DFT results

CuNpI6 in C2/m, No. 12; r2SCAN+rVV10; hole density of states mass: 4.7 m_e; effective density of valence states at 300 K: 2.6e+20 per cm³; distance to the next valence band of its spin: 0.00 eV
ZrSnTe4 in Cmc21, No. 36; r2SCAN+rVV10; hole density of states mass: 0.63 m_e; effective density of valence states at 300 K: 1.2e+19 per cm³; distance to the next valence band: 0.34 eV